We ran r²SCAN with HSE06 band edges on a nickel atom occupying an indium lattice site in BaIn2O4 (P2_1/m) (Wyckoff position 2e at (0.84, 0.25, 0.89)) and found that its number of unpaired spins in charge state +1 is 0.00, its number of unpaired spins in charge state 0 is 1 and its number of unpaired spins in charge state -1 is 2.
When a tin atom occupying an indium lattice site in ZnInPS (R3m) is calculated with r²SCAN with HSE06 band edges (remark: further charges may be stable), the number of unpaired spins in charge state +1 is 0.00 and the number of unpaired spins in charge state 0 is 1.
When S on F's site in NaVO2F2 (P21) (site 2a at 0.36 0.5 0.24) is calculated with r²SCAN with HSE06 band edges (remark: further charges may be stable), the number of unpaired spins in charge state +3 is 0.00, the number of unpaired spins in charge state +2 is 1, the number of unpaired spins in charge state +1 is 0.00, the number of unpaired spins in charge state 0 is 1 and the number of unpaired spins in charge state -1 is 0.00.
We ran r²SCAN with HSE06 band edges on a phosphorus atom occupying a selenium lattice site in marcasite-type FeSe2 (remark: further charges may be stable) and found that its number of unpaired spins in charge state 0 is 1 and its number of unpaired spins in charge state -1 is 0.00.